We ran r²SCAN+U on Ra₂ScUO₆ (Fm3̄m, no. 225) and found that its formation energy per atom is -3.5 eV atom⁻¹. We ran PET-OMat-S (machine-learned potential) on BaAgGa₆ (P4/mmm, no. 123) and found that its formation energy per atom is -0.3 eV atom⁻¹. We ran r²SCAN on LiAlH₂ (Cmcm, no. 63) and found that its formation energy per atom is -0.1 eV atom⁻¹. When Y₃Ni₂CuAl₃ (P6̄2m, no. 189) is calculated with MACE-MPA-0 (machine-learned potential), the formation energy per atom is -0.5 eV atom⁻¹. We ran r²SCAN on CePt₃Si (P4mm, no. 99) and found that its formation energy per atom is -1.2 eV atom⁻¹. When YbRuIrGe2 (I-4m2) is calculated with r²SCAN, the formation energy per atom is -0.7 eV atom⁻¹. We ran r²SCAN+U on NaMo2O2(PO4)(P2O7) (P21/c) and found that its formation energy per atom is -2.3 eV atom⁻¹. When Cd₄Be₂STe₅ (P3m1, no. 156) is calculated with r²SCAN-L, the formation energy per atom is -0.4 eV atom⁻¹. When HfRuGe (P6̄m2, no. 187) is calculated with PBEsol, the formation energy per atom is -0.6 eV atom⁻¹. When Zn₂Ge₂AsP₂Sb (P1, no. 1) is calculated with PET-MAD-S 1.6 (machine-learned potential), the formation energy per atom is -0.2 eV atom⁻¹. We ran r²SCAN on Ca5LaIn3 (P63/mcm) and found that its formation energy per atom is -0.4 eV atom⁻¹. When K₆O(PO₄)Cl (F4̄3m, no. 216) is calculated with r²SCAN, the formation energy per atom is -2.0 eV atom⁻¹. We ran r²SCAN+D3(BJ) on NbW₃Se₈ (Imm2, no. 44) and found that its formation energy per atom is -0.7 eV atom⁻¹. We ran r²SCAN+rVV10 on BaSrBi₄ (Pm, no. 6) and found that its formation energy per atom is -0.8 eV atom⁻¹. When In₂AsP (P4̄m2, no. 115) is calculated with r²SCAN+rVV10, the formation energy per atom is -0.4 eV atom⁻¹. We ran r²SCAN+rVV10 on HfCoGe2 (P4/nmm) and found that its formation energy per atom is -0.5 eV atom⁻¹. We ran PBEsol on Pt2ZnSi (P21/m) and found that its formation energy per atom is -0.6 eV atom⁻¹. When In₂ZrCl₆ (P3̄m1, no. 164) is calculated with rVV10, the formation energy per atom is -1.6 eV atom⁻¹. We ran LDA on SrP (P6₃/mmc, no. 194) (initial structure: wurtzite) (remark: doubtful: it includes the strain energy of another functional's geometry) and found that its formation energy per atom is -0.4 eV atom⁻¹. When Ti₂ZrSe₂Te₄ (P3m1, no. 156) is calculated with PBEsol (remark: doubtful: it includes the strain energy of another functional's geometry), the formation energy per atom is -0.8 eV atom⁻¹. When Y₂CoIr₂Au (C2/m, no. 12) is calculated with LDA (remark: doubtful: it includes the strain energy of another functional's geometry), the formation energy per atom is -0.6 eV atom⁻¹. When Nb₅Al₃B (P6₃/mcm, no. 193) is calculated with r²SCAN, the formation energy per atom is -0.5 eV atom⁻¹. When Ta3Sb (Pm-3n) is calculated with r²SCAN+rVV10, the formation energy per atom is -0.2 eV atom⁻¹. We ran r²SCAN+rVV10 on CrSiSe₃ (R3̄, no. 148) and found that its formation energy per atom is -0.7 eV atom⁻¹. When K₃Tl₃ZrO₈ (R3̄m, no. 166) is calculated with r²SCAN, the formation energy per atom is -1.6 eV atom⁻¹. When Fe₃NiP₂ (Pmc2₁, no. 26) is calculated with r²SCAN, the formation energy per atom is -0.3 eV atom⁻¹. When Ta₂Fe₃Mn (R3̄m, no. 166) is calculated with MACE-MPA-0 (machine-learned potential), the formation energy per atom is -0.2 eV atom⁻¹. When Ho₄N₂S₃ (C2/m, no. 12) is calculated with r²SCAN, the formation energy per atom is -2.3 eV atom⁻¹. When YRh₄Ge₂ (P4₂/mnm, no. 136) is calculated with PBEsol, the formation energy per atom is -0.7 eV atom⁻¹. When TaPd (P4/nmm, no. 129) is calculated with SevenNet-0 (machine-learned potential), the formation energy per atom is -0.4 eV atom⁻¹. When Ca₂FeGe₂ (C2/m, no. 12) is calculated with r²SCAN, the formation energy per atom is -0.5 eV atom⁻¹. We ran RPA@r²SCAN on BaInGe (P3m1) and found that its formation energy per atom is -0.5 eV atom⁻¹.